Simulation summary

| formula | space group | theory | result |
|---|---|---|---|
| La2NiPdSi4 | Amm2 | DFT-r2SCAN | closest Ni–Si contact distance 2.34 Å; closest Pd–Si contact distance 2.43 Å; distance between nearest silicon atoms 2.46 Å; closest La–Si contact distance 3.12 Å |
| Na4Li2SnO5 | I4mm | DFT-r2SCAN | closest Li–O contact distance 1.97 Å; closest Sn–O contact distance 1.97 Å; closest Na–O contact distance 2.27 Å |